Computed values

DFT (r2SCAN) gives Ti3RhIr2Ga3 (P-62m, #189) a plasma frequency of 1.29 eV, a rms Fermi velocity of 2.68 ×10⁵ m/s, a resistivity times mean free path of 82.6 ×10⁻¹⁶ Ω m², a lowest plasma frequency of 1.03 eV, a highest plasma frequency of 1.41 eV and a resistivity times mean free path along best axis of 71.8 ×10⁻¹⁶ Ω m².
DFT (r2SCAN) gives BaCa2MgNi (P4/mmm, #123) a plasma frequency of 2.96 eV, a rms Fermi velocity of 4.61 ×10⁵ m/s, a resistivity times mean free path of 27.2 ×10⁻¹⁶ Ω m², a lowest plasma frequency of 2.85 eV, a highest plasma frequency of 3.18 eV and a resistivity times mean free path along best axis of 23.5 ×10⁻¹⁶ Ω m².